When Y$_6$Bi$_3$SbTe$_2$ (C2/m) is calculated with r2SCAN+rVV10, the rigidity modulus is 38.4 GPa, the Young's modulus E is 95.9 GPa, the Poisson's ratio is 0.25, the mass per unit volume is 7.05 g/cm3, the bulk modulus under hydrostatic loading is 63.6 GPa and the universal anisotropy factor A$_U$ is 1.3. We ran r²SCAN on Mo6GeSi (Pm-3) and found that its rigidity modulus is 135 GPa, its Young's modulus E is 345 GPa, its Poisson's ratio is 0.28, its mass per unit volume is 9.49 g/cm3, its bulk modulus under hydrostatic loading is 259 GPa and its universal anisotropy factor A$_U$ is 0.15.